Sc<sub>3</sub>Pd<sub>4</sub>Sn (P4/mmm); DFT-r2SCAN; colour parameter L*: 71; CIELAB a* (+ red, − green): 7; CIELAB b*: 11; colour coordinate C* (CIELAB): 13
La<sub>2</sub>Ir<sub>4</sub>AgGe<sub>3</sub> (P-4m2); DFT-r2SCAN; colour parameter L*: 76; CIELAB a* (+ red, − green): 4; CIELAB b*: -1; colour coordinate C* (CIELAB): 5
AcRhSbO (P4/nmm); DFT-r2SCAN; colour parameter L*: 69; CIELAB a* (+ red, − green): 2; CIELAB b*: 11; colour coordinate C* (CIELAB): 11
Ir (R-3m); DFT-r2SCAN; colour parameter L*: 88; CIELAB a* (+ red, − green): 1; CIELAB b*: 0.00; colour coordinate C* (CIELAB): 1
LaSnS<sub>3</sub> (Pnma); DFT-r2SCAN; colour parameter L*: 64; CIELAB a* (+ red, − green): -3; CIELAB b*: 1; colour coordinate C* (CIELAB): 3
Zn<sub>5</sub>Ga<sub>7</sub> (C2/m); DFT-r2SCAN; colour parameter L*: 94; CIELAB a* (+ red, − green): -1; CIELAB b*: -1; colour coordinate C* (CIELAB): 1
CaRh<sub>2</sub>As<sub>2</sub> (P4/nmm); DFT-r2SCAN; colour parameter L*: 76; CIELAB a* (+ red, − green): 1; CIELAB b*: 8; colour coordinate C* (CIELAB): 8
K2Ni12As7 (P-6); DFT-r2SCAN; colour parameter L*: 79; CIELAB a* (+ red, − green): -1; CIELAB b*: 12; colour coordinate C* (CIELAB): 12
HfZrGa<sub>2</sub> (Amm2); DFT-r2SCAN; colour parameter L*: 71; CIELAB a* (+ red, − green): 4; CIELAB b*: 4; colour coordinate C* (CIELAB): 6
HfZr<sub>6</sub>Zn (Pm-3); DFT-r2SCAN; colour parameter L*: 84; CIELAB a* (+ red, − green): -2; CIELAB b*: 5; colour coordinate C* (CIELAB): 5
Ca<sub>2</sub>ScPt<sub>2</sub> (C2/c); DFT-r2SCAN; colour parameter L*: 77; CIELAB a* (+ red, − green): 2; CIELAB b*: 16; colour coordinate C* (CIELAB): 16
Zr2Ni4GaSb (P-3m1); DFT-r2SCAN; colour parameter L*: 75; CIELAB a* (+ red, − green): -1; CIELAB b*: -3; colour coordinate C* (CIELAB): 3